Compound & Space group & Theory & Result & experimental value \\
\hline
rhombohedral Ba2ScTaS6 & R-3m & r²SCAN shifted to the HSE06 gap & n(0) 2.90; electronic part of the relative permittivity (ε_el) 8.40; index of refraction n for 589 nm light 3.70; long-wavelength birefringence 0.067; birefringence value (Δn) at λ = 589 nm 0.072; photon energy hν at the 1 per micron onset of direct absorption 1.42 eV & - \\
monoclinic BaCuCrS3 & P2_1/m & r²SCAN shifted to the HSE06 gap & n(0) 2.71; electronic part of the relative permittivity (ε_el) 7.34; index of refraction n for 589 nm light 3.13; long-wavelength birefringence 0.211; birefringence value (Δn) at λ = 589 nm 0.472; photon energy hν at the 1 per micron onset of direct absorption 1.59 eV & - \\
C13H13F2NO5 & P-1 & r²SCAN+rVV10 shifted to the HSE06 gap & n(0) 1.74; electronic part of the relative permittivity (ε_el) 3.04; index of refraction n for 589 nm light 1.82; long-wavelength birefringence 0.378; birefringence value (Δn) at λ = 589 nm 0.512; Abbe's number 11 & - \\
monoclinic SbTeAt & C2/m & r²SCAN+rVV10 shifted to the HSE06 gap & n(0) 3.77; electronic part of the relative permittivity (ε_el) 14.2; index of refraction n for 589 nm light 4.63; long-wavelength birefringence 0.797; birefringence value (Δn) at λ = 589 nm 1.284; photon energy hν at the 1 per micron onset of direct absorption 1.33 eV & - \\
monoclinic MgNb2Ir3Sb3 & Cc & r²SCAN shifted to the HSE06 gap & n(0) 3.92; electronic part of the relative permittivity (ε_el) 15.4; index of refraction n for 589 nm light 5.02; long-wavelength birefringence 0.024; birefringence value (Δn) at λ = 589 nm 0.275; photon energy hν at the 1 per micron onset of direct absorption 1.76 eV & - \\
cubic Sc4C3 & I-43d & r²SCAN shifted to the HSE06 gap & n(0) 3.76; electronic part of the relative permittivity (ε_el) 14.2; index of refraction n for 589 nm light 4.37; photon energy hν at the 1 per micron onset of direct absorption 1.01 eV; computed absorption onset energy minus bandgap 0.01 eV; photon energy hν at the 10 per micron onset of direct absorption 1.73 eV & - \\
monoclinic RbTh2(PO4)3 & C2/c & r²SCAN shifted to the HSE06 gap & n(0) 1.72; electronic part of the relative permittivity (ε_el) 2.95; index of refraction n for 589 nm light 1.73; long-wavelength birefringence 0.037; birefringence value (Δn) at λ = 589 nm 0.038; Abbe's number 70 & - \\
triclinic TlMnF6 & P-1 & r²SCAN+U shifted to the HSE06 gap & n(0) 1.64; electronic part of the relative permittivity (ε_el) 2.68; index of refraction n for 589 nm light 1.67; long-wavelength birefringence 0.090; birefringence value (Δn) at λ = 589 nm 0.103; Abbe's number 27 & - \\
triclinic ZrC5H5Br3 & P-1 & r²SCAN+rVV10 shifted to the HSE06 gap & n(0) 2.00; electronic part of the relative permittivity (ε_el) 3.99; index of refraction n for 589 nm light 2.07; long-wavelength birefringence 0.051; birefringence value (Δn) at λ = 589 nm 0.064; Abbe's number 18 & - \\
orthorhombic CdIn2Br4 & Pbam & r²SCAN+rVV10 shifted to the HSE06 gap & n(0) 2.24; electronic part of the relative permittivity (ε_el) 5.03; index of refraction n for 589 nm light 2.41; long-wavelength birefringence 0.071; birefringence value (Δn) at λ = 589 nm 0.103; photon energy hν at the 1 per micron onset of direct absorption 2.65 eV & - \\
monoclinic C5H10CuO6 & P2_1 & r²SCAN+rVV10 shifted to the HSE06 gap & n(0) 1.60; electronic part of the relative permittivity (ε_el) 2.56; index of refraction n for 589 nm light 1.61; long-wavelength birefringence 0.089; birefringence value (Δn) at λ = 589 nm 0.092; Abbe's number 55 & - \\
monoclinic Bi7Ru3O18 & Cm & r²SCAN shifted to the HSE06 gap & n(0) 2.96; electronic part of the relative permittivity (ε_el) 8.75; index of refraction n for 589 nm light 3.68; long-wavelength birefringence 0.172; birefringence value (Δn) at λ = 589 nm 0.650; photon energy hν at the 1 per micron onset of direct absorption 1.57 eV & - \\
monoclinic Ag(O2)F & P2_1 & r²SCAN+rVV10 shifted to the HSE06 gap & n(0) 2.40; electronic part of the relative permittivity (ε_el) 5.76; index of refraction n for 589 nm light 3.30; long-wavelength birefringence 0.737; birefringence value (Δn) at λ = 589 nm 1.496; photon energy hν at the 1 per micron onset of direct absorption 1.87 eV & - \\
orthorhombic Li3OsBr8 & C222 & r²SCAN+rVV10 shifted to the HSE06 gap & n(0) 2.61; electronic part of the relative permittivity (ε_el) 6.81; index of refraction n for 589 nm light 1.83; long-wavelength birefringence 0.388; birefringence value (Δn) at λ = 589 nm 0.662; photon energy hν at the 1 per micron onset of direct absorption 0.87 eV & - \\
tetragonal LiAgIn2Se4 & I-4 & r²SCAN+rVV10 shifted to the HSE06 gap & n(0) 2.50; electronic part of the relative permittivity (ε_el) 6.24; index of refraction n for 589 nm light 2.81; long-wavelength birefringence 0.012; birefringence value (Δn) at λ = 589 nm 0.025; photon energy hν at the 1 per micron onset of direct absorption 1.85 eV & - \\
K2Cu(SeO4)2·6H2O Tutton's salt & - & r²SCAN shifted to the HSE06 gap & n(0) 1.50; electronic part of the relative permittivity (ε_el) 2.26; index of refraction n for 589 nm light 1.51; long-wavelength birefringence 0.012; birefringence value (Δn) at λ = 589 nm 0.013; Abbe's number 82 & size of the birefringence 0.0248 (monoclinic Tutton's salt, single crystal, at 589 nm) \\
Mg2I3Br & C2/m & r²SCAN+rVV10 shifted to the HSE06 gap & n(0) 1.99; electronic part of the relative permittivity (ε_el) 3.97; index of refraction n for 589 nm light 2.05; long-wavelength birefringence 0.034; birefringence value (Δn) at λ = 589 nm 0.039; Abbe's number 26 & - \\
TlCu2BrCl2 & P21/m & r²SCAN+rVV10 shifted to the HSE06 gap & n(0) 2.09; electronic part of the relative permittivity (ε_el) 4.38; index of refraction n for 589 nm light 2.16; long-wavelength birefringence 0.044; birefringence value (Δn) at λ = 589 nm 0.052; Abbe's number 20 & - \\
monoclinic Cs2Ag2CaBr6 & C2/m & r²SCAN+rVV10 shifted to the HSE06 gap & n(0) 1.80; electronic part of the relative permittivity (ε_el) 3.25; index of refraction n for 589 nm light 1.84; long-wavelength birefringence 0.068; birefringence value (Δn) at λ = 589 nm 0.076; Abbe's number 27 & - \\
orthorhombic Na2LiI2Br & Cmc2_1 & r²SCAN shifted to the HSE06 gap + SOC & n(0) 1.80; electronic part of the relative permittivity (ε_el) 3.25; index of refraction n for 589 nm light 1.85; long-wavelength birefringence 0.011; birefringence value (Δn) at λ = 589 nm 0.011; Abbe's number 27 & - \\
trigonal RaBiPtO6 & P312 & r²SCAN shifted to the HSE06 gap & n(0) 2.52; electronic part of the relative permittivity (ε_el) 6.34; index of refraction n for 589 nm light 1.79; long-wavelength birefringence 0.478; birefringence value (Δn) at λ = 589 nm 1.312; photon energy hν at the 1 per micron onset of direct absorption 1.35 eV & - \\
Cs4Ru2OCl10 & Pbca & r²SCAN+rVV10 shifted to the HSE06 gap & n(0) 2.21; electronic part of the relative permittivity (ε_el) 4.89; index of refraction n for 589 nm light 2.88; long-wavelength birefringence 0.302; birefringence value (Δn) at λ = 589 nm 1.586; photon energy hν at the 1 per micron onset of direct absorption 1.70 eV & - \\
triclinic C28H26N4O4 & P-1 & r²SCAN+rVV10 shifted to the HSE06 gap & n(0) 1.81; electronic part of the relative permittivity (ε_el) 3.26; index of refraction n for 589 nm light 1.89; long-wavelength birefringence 0.465; birefringence value (Δn) at λ = 589 nm 0.609; photon energy hν at the 1 per micron onset of direct absorption 3.31 eV & - \\
monoclinic RbLiPu2Br8 & P2/m & r²SCAN+rVV10 shifted to the HSE06 gap & n(0) 1.76; electronic part of the relative permittivity (ε_el) 3.10; index of refraction n for 589 nm light 1.79; long-wavelength birefringence 0.080; birefringence value (Δn) at λ = 589 nm 0.088; Abbe's number 34 & - \\
DyP5 & P21/m & r²SCAN shifted to the HSE06 gap & n(0) 3.31; electronic part of the relative permittivity (ε_el) 11.0; index of refraction n for 589 nm light 3.73; long-wavelength birefringence 0.146; birefringence value (Δn) at λ = 589 nm 0.434; photon energy hν at the 1 per micron onset of direct absorption 1.38 eV & - \\
VSb3(PO4)6 & R3 & r²SCAN+U shifted to the HSE06 gap & n(0) 1.66; electronic part of the relative permittivity (ε_el) 2.75; index of refraction n for 589 nm light 1.68; long-wavelength birefringence 0.015; birefringence value (Δn) at λ = 589 nm 0.018; Abbe's number 44 & - \\
orthorhombic NaBi3O4Cl2 & Amm2 & r²SCAN shifted to the HSE06 gap & n(0) 2.15; electronic part of the relative permittivity (ε_el) 4.61; index of refraction n for 589 nm light 2.22; long-wavelength birefringence 0.121; birefringence value (Δn) at λ = 589 nm 0.134; Abbe's number 22 & - \\
trigonal CsCuMn2Cl8 & P-3 & r²SCAN+U+rVV10 shifted to the HSE06 gap & n(0) 2.68; electronic part of the relative permittivity (ε_el) 7.19; index of refraction n for 589 nm light 1.58; long-wavelength birefringence 0.115; birefringence value (Δn) at λ = 589 nm 0.053; photon energy hν at the 1 per micron onset of direct absorption 0.94 eV & - \\
K3MnIn3Br8 & R-3m & r²SCAN+U+rVV10 shifted to the HSE06 gap & n(0) 1.89; electronic part of the relative permittivity (ε_el) 3.57; index of refraction n for 589 nm light 1.96; long-wavelength birefringence 0.046; birefringence value (Δn) at λ = 589 nm 0.053; Abbe's number 16 & - \\
CsTl2IF2 & P21/m & r²SCAN shifted to the HSE06 gap + SOC & n(0) 2.03; electronic part of the relative permittivity (ε_el) 4.13; index of refraction n for 589 nm light 2.13; long-wavelength birefringence 0.119; birefringence value (Δn) at λ = 589 nm 0.161; Abbe's number 13 & - \\
monoclinic K4Fe2O5 & P2_1/c & r²SCAN+U shifted to the HSE06 gap & n(0) 1.77; electronic part of the relative permittivity (ε_el) 3.15; index of refraction n for 589 nm light 1.82; long-wavelength birefringence 0.041; birefringence value (Δn) at λ = 589 nm 0.048; Abbe's number 23 & - \\
orthorhombic Lu3TaO7 & C222_1 & r²SCAN shifted to the HSE06 gap & n(0) 2.02; electronic part of the relative permittivity (ε_el) 4.06; index of refraction n for 589 nm light 2.05; long-wavelength birefringence 0.060; birefringence value (Δn) at λ = 589 nm 0.066; Abbe's number 43 & - \\